{"formula": "Hf2RuOs", "sg": "Fm-3m", "xc": "DFT-r2SCAN", "conventional cell volume (16 atoms) [Å³]": 271.5}
{"formula": "IrHfBiO₆", "sg": "P3̄1c", "xc": "DFT-r2SCAN", "conventional cell volume (18 atoms) [Å³]": 242.1}
{"formula": "monoclinic NiCo2Se4", "sg": "C2/m", "xc": "DFT-PBEsol", "conventional cell volume [Å³]": 219.1, "number of atoms in the cell": 14, "volume per atom [Å³]": 15.65}
{"formula": "ordered Mg₀.₅Cd₀.₅S", "sg": "Cm", "xc": "MACE-MPA-0+D3(BJ) (machine-learned potential)", "conventional cell volume [Å³]": 379.9, "number of atoms in the cell": 16}
{"formula": "Sn₂Mn₃Se₂", "sg": "R3̄m", "xc": "SevenNet-l3i5 (machine-learned potential)", "conventional cell volume (hexagonal axes, Z = 3) [Å³]": 378.3, "volume per atom [Å³]": 18.01}
{"formula": "ReW₂", "sg": "Fmmm", "xc": "PET-MAD-S 1.6 (machine-learned potential)", "conventional cell volume [Å³]": 186.1, "number of atoms in the cell": 12}
{"formula": "NbHf₂O₆", "sg": "P3̄m1", "xc": "DFT-PBEsol", "conventional cell volume [Å³]": 94.55, "number of atoms in the cell": 9}
{"formula": "Sc6ReO12", "sg": "R-3", "xc": "r²SCAN+rVV10", "conventional cell volume (hexagonal axes) [Å³]": 639.0, "number of formula units Z": 3}
{"formula": "GaSeCl", "sg": "Pmn2₁", "xc": "HSE06+D3", "conventional cell volume [Å³]": 150.9, "number of formula units Z": 2, "volume per atom [Å³]": 25.15}
{"formula": "Ti₂ZrN₃", "sg": "P3̄m1", "xc": "DFT-PBEsol", "conventional cell volume [Å³]": 60.76, "number of formula units Z": 1}
{"formula": "SnPbTe2", "sg": "P4/mmm", "xc": "DFT-r2SCAN", "conventional cell volume (Z = 1) [Å³]": 134.5}
{"formula": "PdCoSi₂", "sg": "P2₁", "xc": "PET-OMat-S (machine-learned potential)", "conventional cell volume (Z = 2) [Å³]": 100.7}